First-principles data

According to DFT-PBE, La4N2Se3 [Pnnm] has a conventional cell volume (18 atoms) of 473.5 Å³.